First-principles data

HSE06 gives the Ca–Ca complex (CaAl–CaAl) in α-aluminum(III) oxide (R-3c) an E_bind (E_F at midgap, positive = bound) of -0.41 eV, an E_bind (E_F at the CBM, positive = bound) of -0.41 eV and an E_bind (neutral defects, positive = bound) of 0.94 eV. r2SCAN gives MgTiNi14 (P4/mmm) a shortest Ni–Ni distance of 2.44 Å, a d_NN(Mg–Ni) of 2.50 Å and a d_NN(Ti–Ni) of 2.50 Å. r2SCAN gives V4AgGaC2 (P-6m2) a plasma frequency ω_p of 3.25 eV, a v_F,rms of 3.16 ×10⁵ m/s, a ρλ of 15.5 ×10⁻¹⁶ Ω m², an ω_p,min of 2.21 eV, a max. plasma freq. of 3.66 eV and a resistivity × MFP along the best axis of 12.1 ×10⁻¹⁶ Ω m². PBEsol+D3 predicts that C28Cl14O6 (P21/c) has a theoretical lowest direct band-gap energy E_dir of 0.693 eV. Boltzmann equation in r²SCAN gives ZnAlON (Pmc21) a relative coherence contribution to the lattice thermal conductivity at 300 K (BTE, r2SCAN) of 0.42 %, a highest-to-lowest directional ratio of lattice thermal conductivity κ_l at 300 K obtained by solving the BTE with r2SCAN force constants of 1.58, a lowest principal lattice thermal conductivity at 300 K from the phonon Boltzmann equation with r2SCAN force constants of 25.59 W/m·K, a r2SCAN Boltzmann-equation mean phonon linewidth relative to frequency at 300 K of 0.96 % and an average κ_L at 300 K (BTE, r2SCAN) of 31.22 W/m·K. r2SCAN gives HfFeCoB2 (I-4m2) a Weiss temperature of 190 K. r²SCAN+U gives LuCu7O12 (Im-3) a magnetization M of 0.00 μB/atom. r²SCAN+U predicts that Bi3FeO7 (P21) (at 300 K) has a cubic-to-harmonic force ratio in percent at classical thermal displacements of 16, a Γ_4ph as a percentage of Γ_total for heat-carrying phonons of 8 and a coherence contribution to lattice thermal conductivity in percent of 21. r²SCAN+rVV10 gives NiPt5Fe2 (I4/mmm) (-2.4% biaxial strain in the (001) plane) a magnetization M of 1.20 μB/atom. r2SCAN gives amorphous BaSiO3 on Si (remark: a learned potential made the glass; this method failed its lab check) a density of the insulating layer of 3.955 g/cm^3 and an insulator ε_∞ of 2.656. r²SCAN+rVV10 shifted to the HSE06 gap predicts that NpP2O6F2 (C2/m) has a n_c(589 nm) of 1.60, a n(589 nm) at 10° from the a axis of 1.69 and a refractive index n at 10° from [010] (λ = 589 nm) of 1.69. r2SCAN predicts that Ba5CaAu4 (C2/m) has a stiffness coefficient c46 of -1.5 GPa. LDA predicts that ZrTiSnSe6 (P3m1) (uniaxial strain ε = +1% along [0001]) has a DOS near E_F (about ±0.2 eV) of 0.126 states/eV per atom. r²SCAN+rVV10 gives PdSe2O5 (C2/c) a magnetization M of 0.00 μB/atom. r2SCAN predicts that Ca3AuZn8 (R3m) has a shortest Zn–Zn distance of 2.65 Å, a d_NN(Ca–Zn) of 3.05 Å and a d_NN(Au–Zn) of 3.09 Å. r²SCAN+rVV10 gives TiSeS (R3m) a density of electronic states at ε_F of 0.13 per eV per atom. r2SCAN gives Ag5Zn2In2 (P-1) a d_NN(Ag–Zn) of 2.70 Å and a d_NN(Ag–In) of 2.88 Å. r2SCAN predicts that CuAuSn (I4/mmm) has a volume of 18.1 Å³/atom. r²SCAN + SOC gives n-type conduction in SrLaI4 (C2/c) (remark: The undoped crystal's own electrons and holes change the coefficient by 10 μV/K or more up to 10²⁰ per cm³ at 300 K, up to 10²⁰ at 600 K and up to 10²¹ at 900 K, and the second set's often at heavier doping and lower temperature too. Those values, of which some even have their sign reversed, hang on the overlap, and on giving electrons and holes the same relaxation time. r2SCAN can close a real gap) a Seebeck coefficient at 600 K and a carrier concentration of 1e+18 cm⁻³ of 13 uV/K, a Seebeck coefficient at 600 K and a carrier concentration of 1e+19 cm⁻³ of 12 uV/K, a Seebeck coefficient at 600 K and a carrier concentration of 1e+20 cm⁻³ of 4 uV/K and a Seebeck coefficient at 600 K and a carrier concentration of 1e+21 cm⁻³ of 39 uV/K. r2SCAN gives neptunium monocarbide (R-3m) a formation energy from the elements of -0.19 eV atom⁻¹. r2SCAN gives Hf2V2Ru (I4/mmm) a d ln M/d ln V of 2.35 and a bulk modulus under hydrostatic loading of 138 GPa. HSE06 gives C15H11I2MnN3 (C2/c) a theoretical E_g^dir of 2.75 eV and a theoretical band gap including spin-orbit coupling of 2.71 eV. r2SCAN gives Mg3NiAg2In3 (P-62m) a shear elastic modulus of 29.9 GPa, an elastic modulus of 78.8 GPa, a Poisson's ratio (μ) of 0.32, a mass per unit volume of 6.70 g/cm^3, a bulk modulus under hydrostatic loading of 70.5 GPa and a universal anisotropy index A^U of 0.14. r2SCAN predicts that ScIrPtAl (F-43m) has a wavelength at the reflectance minimum of 460 nm and a R_min at the reflectivity dip of 29 %. r2SCAN predicts that Y4PtGe8 (Pmm2) has a plasma frequency ω_p of 4.15 eV, a v_F,rms of 6.64 ×10⁵ m/s, a ρλ of 20.3 ×10⁻¹⁶ Ω m², an ω_p,min of 2.02 eV, a max. plasma freq. of 5.01 eV and a resistivity × MFP along the best axis of 14.4 ×10⁻¹⁶ Ω m². r2SCAN gives Y5PdZn4 (P4/mmm) a theoretical energy gap of 0.00 eV. r²SCAN+rVV10 predicts that TlAgScBr6 (C2) has a theoretical E_g^dir of 0.33 eV and a theoretical band gap including spin-orbit coupling of 0.18 eV. r2SCAN gives Cu3N (Pm-3m) a d_NN(Cu–N) of 1.89 Å. r2SCAN predicts that Ba3Al(BO3)3 (R-3) has an rms displacement of O along c at 298 K of 0.081 Å and a u_rms of O perpendicular to c at 298 K of 0.088 Å. r2SCAN predicts that Ba2CuO2F (R-3m) has an E above hull of 23 meV per atom, a cohesion energy of 5.00 eV atom⁻¹ and a mass per unit volume of 5.01 g/cm^3. r2SCAN gives Sr2Ag6Sn (P-3m1) a Sr-4d N(E_F) per eV per Sr atom of 0.62, an Ag-4d N(E_F) per eV per Ag atom of 0.038, a Sn-5s N(E_F) per eV per Sn atom of 0.047 and a Sn-5p N(E_F) per eV per Sn atom of 0.34. r²SCAN+rVV10 predicts that Sr3Bi5 (Fdd2) has a density of electronic states at ε_F of 0.50 per eV per atom.